1. ZnAl in Cmmm: PBEsol unit cell volume 63.68 Å³, number of formula units Z 2
2. Ti3Al2C2 in #166: r2SCAN unit-cell volume (hexagonal axes, Z = 3) 281.4 Å³, volume per atom 13.40 Å³
3. ZrAuGa in #187: PET-MAD-S 1.6 (machine-learned potential) unit cell volume (Z = 2) 111.5 Å³
4. YMoN3 in #40: r2SCAN conventional cell volume (Z = 4) 292.2 Å³, volume per atom 14.61 Å³